First-principles data

Compound	Symmetry	Method	DOS at EF [per eV per atom]
Ir3Rh3Y2B4	P2/m, no. 10	r2SCAN meta-GGA	0.34
GaPd3Mg2	Cmmm, no. 65	r2SCAN meta-GGA	0.38
MoPd4Cu	Pmmm	r2SCAN meta-GGA	0.57
Sn3Ca	Pm-3m, no. 221	r2SCAN meta-GGA	0.24